Computed values

amorphous 56Ta2O5–44Nb2O5 (mol%) by r2SCAN+rVV10 (remark: a learned potential made the glass) → vibrational entropy at 300 K 2.43 k_B per atom, zero-point energy 71.4 meV/atom
Y6Fe2Bi (space group Immm) by r²SCAN → energy above hull 88 meV/atom, cohesive energy 4.22 eV/atom, states at Fermi level 0.63 per eV per atom, unenhanced Sommerfeld coefficient 13.32 mJ/(mol K²), density 5.82 g/cm³, formation energy with spin-orbit coupling -0.174 eV/atom
Zr3RhCu2Al3 (space group P-62m) by r²SCAN → energy above hull 0.0 meV/atom, cohesive energy 5.20 eV/atom, states at Fermi level 0.71 per eV per atom, unenhanced Sommerfeld coefficient 15.03 mJ/(mol K²), density 6.43 g/cm³
Sr4MnF10 (space group No. 87) by r2SCAN+U → isochoric heat capacity (50 K) 68 J/(mol K), isochoric heat capacity (100 K) 186 J/(mol K), isochoric heat capacity (200 K) 302 J/(mol K), isochoric heat capacity (298 K) 338 J/(mol K), isochoric heat capacity (600 K) 364 J/(mol K), isochoric heat capacity (1000 K) 370 J/(mol K)
Ta2Nb (space group No. 139) by PBEsol+DMFT → electronic heat capacity coefficient γ 9.390 mJ/(mol K²)
Sc3TiRh4 (space group No. 123) by r²SCAN → energy above hull 15 meV/atom, cohesive energy 5.81 eV/atom, states at Fermi level 0.65 per eV per atom, unenhanced Sommerfeld coefficient 12.16 mJ/(mol K²), density 7.65 g/cm³
PbNbS2 (space group No. 194) by r²SCAN → energy above hull 0.0 meV/atom, cohesive energy 4.84 eV/atom, states at Fermi level 0.30 per eV per atom, unenhanced Sommerfeld coefficient 2.84 mJ/(mol K²), density 6.85 g/cm³, formation energy with spin-orbit coupling -1.036 eV/atom
Sc3Ni8In (space group No. 160) by r²SCAN → energy above hull 0.0 meV/atom, cohesive energy 4.75 eV/atom, states at Fermi level 0.81 per eV per atom, unenhanced Sommerfeld coefficient 22.8 mJ/(mol K²), density 7.45 g/cm³
TiAu6Al (space group No. 12) by r²SCAN → energy above hull 57 meV/atom, cohesive energy 3.87 eV/atom, states at Fermi level 0.30 per eV per atom, unenhanced Sommerfeld coefficient 5.60 mJ/(mol K²), density 15.51 g/cm³, formation energy with spin-orbit coupling -0.288 eV/atom
TbRu4P12 (space group No. 204) by r²SCAN → energy above hull 42 meV/atom, states at Fermi level 0.24 per eV per atom, unenhanced Sommerfeld coefficient 9.7 mJ/(mol K²), density 5.95 g/cm³
TaRh2Zn (space group No. 139) by PBEsol+DMFT → electronic heat capacity coefficient γ 2.880 mJ/(mol K²)
Mg3Rh4Si (space group No. 166) by r²SCAN → energy above hull 0.0 meV/atom, cohesive energy 4.65 eV/atom, states at Fermi level 0.29 per eV per atom, unenhanced Sommerfeld coefficient 5.52 mJ/(mol K²), density 7.66 g/cm³
LaMgNi2Ge2 (space group No. 164) by a learned potential, harmonic, at constant volume, without any electrons' part, on a structure that the potential relaxed and DFT didn't → harmonic heat capacity at 298 K by a learned potential 140.4 J/(mol K)
LaAg2In3 (space group No. 12) by r²SCAN → energy above hull 57 meV/atom, cohesive energy 3.15 eV/atom, states at Fermi level 0.40 per eV per atom, unenhanced Sommerfeld coefficient 5.70 mJ/(mol K²), density 7.96 g/cm³
V2SnPt2S10 (space group No. 8) by PBEsol+DMFT → electronic heat capacity coefficient γ 55.72 mJ/(mol K²)
K4CdAs2 (space group R-3m) by r2SCAN+rVV10 → isochoric heat capacity (50 K) 94.5 J/(mol K), isochoric heat capacity (100 K) 142.8 J/(mol K), isochoric heat capacity (200 K) 165.2 J/(mol K), isochoric heat capacity (298 K) 170.1 J/(mol K), isochoric heat capacity (600 K) 173.6 J/(mol K), isochoric heat capacity (1000 K) 174.3 J/(mol K)
Ti3WCo2 (space group No. 123) by r²SCAN → energy above hull 63 meV/atom, cohesive energy 5.47 eV/atom, states at Fermi level 0.71 per eV per atom, unenhanced Sommerfeld coefficient 10.08 mJ/(mol K²), density 8.65 g/cm³, formation energy with spin-orbit coupling -0.223 eV/atom
Cu4Zn2Ge (space group No. 65) by r²SCAN → energy above hull 132 meV/atom, cohesive energy 3.14 eV/atom, states at Fermi level 0.29 per eV per atom, unenhanced Sommerfeld coefficient 4.83 mJ/(mol K²), density 8.11 g/cm³
La3FeC3 (space group No. 63) by r²SCAN → energy above hull 109 meV/atom, cohesive energy 5.75 eV/atom, states at Fermi level 0.33 per eV per atom, unenhanced Sommerfeld coefficient 5.39 mJ/(mol K²), density 6.48 g/cm³
ordered Ba0.5Ca0.5SeO4 (space group No. 148) by r²SCAN → vibrational entropy (50 K) 16.2 J/(mol K), vibrational entropy (100 K) 47.4 J/(mol K), vibrational entropy (200 K) 100.2 J/(mol K), vibrational entropy (298 K) 141.0 J/(mol K), vibrational entropy (600 K) 228.6 J/(mol K), vibrational entropy (1000 K) 300.6 J/(mol K)
MgZr5In4 (space group No. 123) by r²SCAN → energy above hull 49 meV/atom, cohesive energy 4.30 eV/atom, states at Fermi level 0.67 per eV per atom, unenhanced Sommerfeld coefficient 15.8 mJ/(mol K²), density 7.07 g/cm³
Th2CoNi (space group P21/m) by r²SCAN → energy above hull 0.0 meV/atom, cohesive energy 5.60 eV/atom, states at Fermi level 0.63 per eV per atom, unenhanced Sommerfeld coefficient 5.92 mJ/(mol K²), density 11.44 g/cm³, formation energy with spin-orbit coupling -0.316 eV/atom
TiCo2Al2 (space group No. 160), -2% [0001] uniaxial strain by PBEsol+DMFT → electronic heat capacity coefficient γ 24.340 mJ/(mol K²)
CaPdNpSe3 (space group No. 11) by r²SCAN → energy above hull 83 meV/atom, cohesive energy 4.60 eV/atom, states at Fermi level 0.24 per eV per atom, unenhanced Sommerfeld coefficient 3.36 mJ/(mol K²), density 6.92 g/cm³, formation energy with spin-orbit coupling -1.541 eV/atom